SevenNet-l3i5 (machine-learned potential) run on Pb3ZrO5 (I4/mcm, tetragonal) finished: cell volume = 617.1 Å³, number of atoms in the cell = 36
DFT (r2SCAN) run on Ag3VO4 (Pmn21) finished: cell volume = 239.7 Å³, number of atoms in the cell = 16, volume per atom = 14.98 Å³
BEEF-vdW run on NiC2N2S2 (C2/m, monoclinic) finished: cell volume = 241.7 Å³, number of atoms in the cell = 14
DFT (r2SCAN) run on Zr3NbC2N2 (R-3m, rhombohedral) finished: cell volume (hexagonal axes, 24 atoms) = 290.5 Å³, volume per atom = 12.10 Å³
PET-OMat-S (machine-learned potential) run on Mn5Fe2Ni3 (P4/mmm) finished: cell volume = 119.8 Å³, number of formula units Z = 1
DFT-PBEsol run on Ta2NbSe3 (R32) finished: cell volume (hexagonal axes, Z = 3) = 309.9 Å³, volume per atom = 17.22 Å³
DFT-PBEsol run on CoPtSi2 (P21, monoclinic) finished: cell volume = 99.47 Å³, number of atoms in the cell = 8
hybrid DFT (HSE06) run on hexagonal CsVCl3 (P63/mmc, hexagonal) finished: cell volume (10 atoms) = 288.5 Å³, volume per atom = 28.85 Å³
DFT (r2SCAN) run on ScCo5P2 (Immm, orthorhombic) finished: cell volume (16 atoms) = 190.6 Å³, volume per atom = 11.91 Å³
PET-MAD-S 1.6 (machine-learned potential) run on PdCu5 (P-62m, hexagonal) finished: cell volume (Z = 1) = 72.77 Å³, volume per atom = 12.13 Å³
DFT (r2SCAN) run on Mn2Ge (P63/mmc, hexagonal) finished: cell volume (Z = 2) = 86.52 Å³
r²SCAN+rVV10 run on Cs2CuPdI5 (Pmm2, orthorhombic) finished: cell volume (Z = 1) = 343.3 Å³